Compound & Space group & Theory & Direct absorption onset at α = 1 μm⁻¹ [eV] & Computed energy difference ΔE (absorption onset minus band gap) [eV] & Direct absorption onset at α = 10 μm⁻¹ [eV] & Direct optical absorption coefficient α at λ = 589 nm [per μm] & Ideal solar cell efficiency for a 0.5 μm thick absorber with direct absorption only [%] \\
\hline
Ag2UO2(SeO3)2 & P21/c & r2SCAN shifted to the HSE06 gap & 3.29 & 0.02 & 3.60 & 0.00 & 2.2 \\
CuS2O6F2 & P-1 & r2SCAN+rVV10 shifted to the HSE06 gap & 4.18 & 0.02 & 5.04 & 0.00 & 0.0 \\
Pb8Zn(BO3)6 & R-3 & r2SCAN shifted to the HSE06 gap & 4.19 & 0.18 & 4.25 & 0.00 & 0.0 \\
BiScCl6 & C2 & r2SCAN+rVV10 shifted to the HSE06 gap & 4.94 & 0.04 & 4.95 & 0.00 & 0.0 \\
Ba2H2O & Ibam & r2SCAN+rVV10 shifted to the HSE06 gap & 3.70 & 0.20 & 4.33 & 0.00 & 0.5 \\
GeSeBr2 & Pnna & r2SCAN+rVV10 shifted to the HSE06 gap & 3.22 & 0.24 & 3.52 & 0.00 & 2.5 \\
MnCO3 & Pnma & r2SCAN+U shifted to the HSE06 gap & 5.52 & 0.11 & 5.83 & 0.00 & 0.0 \\
Ca4ZnFe3Si8O24 & P2 & r2SCAN+U shifted to the HSE06 gap & 3.71 & 0.21 & 6.60 & 0.00 & 0.2 \\